First-principles data

ordered Ta₀.₅Nb₀.₅Ru₂Ir (I4/mmm, no. 139) by DFT-r2SCAN -> unit cell volume 233.6 Å³, number of atoms in the cell 16
Ba2AlNbO6 (Pmc21) by DFT-r2SCAN -> conventional cell volume (Z = 2) 313.4 Å³
PdNb2S3Se3 (Cm) by rev-vdW-DF2 -> unit-cell volume (18 atoms) 370.1 Å³
silver(I) cyanide (AgCN) (R3m, no. 160) by rev-vdW-DF2 -> unit-cell volume (hexagonal axes, 9 atoms) 166.3 Å³
YSeO (Cmce, no. 64) by SG4 -> volume of the unit cell (Z = 8) 418.9 Å³, volume per atom 17.46 Å³
Mg3ZnO4 (P3m1) by DFT-PBEsol -> cell volume 95.16 Å³, number of atoms in the cell 8
MoNi₁₄Si (Pmmm, no. 47) by DFT-r2SCAN -> conventional cell volume (16 atoms) 173.8 Å³
AuCu3-type YSn₃ (Pm3̄m, no. 221) by MACE-MPA-0 (machine-learned potential) -> unit cell volume (4 atoms) 105.4 Å³, volume per atom 26.34 Å³
V₃MnIr₄ (Cmmm, no. 65) by PET-OMat-S (machine-learned potential) -> unit cell volume 218.9 Å³, number of atoms in the cell 16
ThRe₂Si₂ (I4/mmm, no. 139) by DFT-r2SCAN -> volume of the unit cell (10 atoms) 178.1 Å³
TiNbB₄ (Immm, no. 71) by DFT-r2SCAN -> unit-cell volume (Z = 2) 106.7 Å³
Sc₃RuCu₂ (P4/mmm, no. 123) by DFT-r2SCAN -> unit cell volume (6 atoms) 100.6 Å³